r²SCAN with HSE06 band edges gives N replacing Se in YSc₃Se₆ [No. 11] (2e site at (0.45, 0.25, 0.11), most favorable growth conditions for the defect) a formation energy with the Fermi level at midgap of 1.22 eV.
r²SCAN+rVV10 with HSE06 band edges gives Ti replacing vanadium in V₂O₅ [No. 63] (in equilibrium with the host's decomposition products) a formation energy with the Fermi level at midgap of 1.62 eV.
r²SCAN with HSE06 band edges gives F replacing O in Ba₂DySbO₆ [No. 225] (growth conditions giving the lowest defect formation energy) a formation energy with the Fermi level at midgap of 0.83 eV.
r²SCAN with HSE06 band edges predicts that a Si-on-Ti antisite in SrTiSiO₅ [No. 15] (growth conditions giving the lowest defect formation energy) (remark: further charges may be stable) has a formation energy with the Fermi level at midgap of 0.95 eV.
r²SCAN with HSE06 band edges gives a Be-on-Zn antisite in Zn₂BeO₃ [No. 44] (growth conditions giving the lowest defect formation energy) a formation energy with the Fermi level at midgap of 0.35 eV.
r²SCAN with HSE06 band edges gives In on Cu's site in Cu2In2SeS3 [C2] (in the growth that favours it most) (remark: further charges may be stable) a formation energy with the Fermi level at midgap of 0.60 eV.
r²SCAN+rVV10 with HSE06 band edges gives Te on Zn's site in HgZn2Te3 [Cc] (site 4a at 0.0 0.42 0.0, in the growth that favours it most) a formation energy with the Fermi level at midgap of 1.86 eV.
r²SCAN with HSE06 band edges predicts that interstitial Pb in pre-perovskite PbTiO₃ [No. 87] (growth conditions giving the lowest defect formation energy) (remark: further charges may be stable) has a formation energy with the Fermi level at midgap of 0.74 eV.
r²SCAN with HSE06 band edges gives a Ca-on-Ga antisite in Ca₃Ga₂N₄ [No. 15] (growth conditions giving the lowest defect formation energy) (remark: further charges may be stable) a formation energy with the Fermi level at midgap of 1.67 eV.
r²SCAN with HSE06 band edges gives interstitial H in Be2GeSiP4 [I-4] (in the growth that favours it most) a formation energy with the Fermi level at midgap of 1.82 eV.
r²SCAN with HSE06 band edges predicts that an Y vacancy in Y₃BiO₃ [No. 12] (4i, frac. coords. 0.13 0 0.9, growth conditions minimizing the defect's E_form) (remark: further charges may be stable) has a formation energy with the Fermi level at midgap of 0.12 eV.
r²SCAN with HSE06 band edges gives a Se vacancy in roterbärite (BiCuPdSe₃) (4a site at x = 0.23, y = 0.13, z = 0.91, growth conditions giving the lowest defect formation energy) (remark: further charges may be stable) a formation energy with the Fermi level at midgap of 1.57 eV.
r²SCAN with HSE06 band edges predicts that Cl replacing S in YPS [No. 62] (4c site (0.49, 0.25, 0.69), most favorable growth conditions for this defect) has a formation energy with the Fermi level at midgap of -0.12 eV.
r²SCAN with HSE06 band edges predicts that Br on Se's site in Sc2Se2S [C2/m] (in the growth that favours it most) has a formation energy with the Fermi level at midgap of -0.14 eV.
r²SCAN with HSE06 band edges gives a Sr vacancy in ordered Sr₀.₂₅Ca₀.₇₅O [No. 221] (growth conditions giving the lowest defect formation energy) a formation energy with the Fermi level at midgap of 0.96 eV.
r²SCAN with HSE06 band edges gives C on Sn's site in Ta2RuPtSn2 [I-42d] (in the growth that favours it most) (remark: further charges may be stable) a formation energy with the Fermi level at midgap of 5.97 eV.